{"formula": "beta-W-type Nb₃In", "xc": "SevenNet-l3i5 (machine-learned potential)", "unit cell volume (Z = 2) [Å³]": 152.3}
{"formula": "Cu5CoPd3Pt", "sg": "Pmm2", "xc": "HSE", "unit cell volume (Z = 1) [Å³]": 133.4, "volume per atom [Å³]": 13.34}
{"formula": "Li₅PO", "sg": "P4/mmm", "xc": "r²SCAN", "unit cell volume (Z = 1) [Å³]": 76.59}
{"formula": "CsLaCdTe3", "sg": "Cmcm", "xc": "HSE06+D3", "unit cell volume [Å³]": 888.7, "number of formula units Z": 4, "volume per atom [Å³]": 37.03}
{"formula": "PtIn5", "sg": "I4/mcm", "xc": "r²SCAN", "unit cell volume (Z = 4) [Å³]": 555.1, "volume per atom [Å³]": 23.13}
{"formula": "Rb3AuI2", "sg": "Immm", "xc": "HSE", "unit cell volume [Å³]": 597.5, "number of formula units Z": 2}
{"formula": "CdZn₂TeSe₂", "sg": "Cm", "xc": "Stillinger-Weber (force field)", "unit cell volume [Å³]": 315.0, "number of atoms in the cell": 12}
{"formula": "ThPo₂", "sg": "Pnma", "xc": "r²SCAN", "unit cell volume (12 atoms) [Å³]": 471.7}
{"formula": "SrSnN₂O₈", "sg": "C2/m", "xc": "r2SCAN+D3(BJ)-ATM", "unit cell volume (Z = 2) [Å³]": 277.6}
{"formula": "Sr₂ZrPbO₆", "sg": "Pm", "xc": "HSE", "unit cell volume [Å³]": 190.0, "number of atoms in the cell": 10, "volume per atom [Å³]": 19.00}
{"formula": "ScBi₂AlO₆", "sg": "R3", "xc": "MACE-MPA-0 (machine-learned potential)", "unit cell volume (hexagonal axes) [Å³]": 445.2, "number of atoms in the cell": 30}
{"formula": "ZrMoHfTaC₂N₂", "sg": "C2/m", "xc": "r²SCAN", "unit cell volume (32 atoms) [Å³]": 364.5}
{"formula": "Hf₂B₃Bi", "sg": "P-3m1", "xc": "r²SCAN", "unit cell volume (12 atoms) [Å³]": 173.2}
{"formula": "SnGe7Te8", "sg": "Cm", "xc": "r2SCAN+rVV10", "unit cell volume [Å³]": 893.0, "number of formula units Z": 2, "volume per atom [Å³]": 27.91}
{"formula": "AlGaTe₃", "sg": "Cmc2₁", "xc": "PET-OMat-S+D3(BJ) (machine-learned potential)", "unit cell volume [Å³]": 572.2, "number of formula units Z": 4}
{"formula": "Sr₂MgCdAl₈", "sg": "Immm", "xc": "HISS", "unit cell volume [Å³]": 537.0, "number of formula units Z": 2}
{"formula": "Ca₅SeS₄", "sg": "C2/m", "xc": "r²SCAN", "unit cell volume [Å³]": 473.8, "number of formula units Z": 2}
{"formula": "C3H5I5NNb", "sg": "Pna21", "xc": "PET-MAD-S 1.6+D3(BJ) (machine-learned potential)", "unit cell volume [Å³]": 1410, "number of formula units Z": 4}
{"formula": "Mg₁₃GaTe₇Se₇", "sg": "R3", "xc": "HSEsol", "unit cell volume (hexagonal axes) [Å³]": 4926, "number of formula units Z": 6}
{"formula": "LuTi₃H₈", "sg": "Pm-3m", "xc": "GGA-PBE", "unit cell volume (12 atoms) [Å³]": 95.52}
{"formula": "Ta₂CN", "sg": "C2/m", "xc": "LDA", "unit cell volume [Å³]": 168.9, "number of formula units Z": 4}
{"formula": "lutetium niobate (LuNbO₄)", "sg": "Cmmm", "xc": "r²SCAN", "unit cell volume (12 atoms) [Å³]": 154.0}
{"formula": "Ba₂Sc₂O₅", "sg": "P4/mmm", "xc": "MACE-MPA-0 (machine-learned potential)", "unit cell volume (Z = 1) [Å³]": 146.2, "volume per atom [Å³]": 16.25}
{"formula": "ScGaBiAlO₆", "sg": "R3", "xc": "r²SCAN", "unit cell volume (hexagonal axes, 30 atoms) [Å³]": 325.8, "volume per atom [Å³]": 10.86}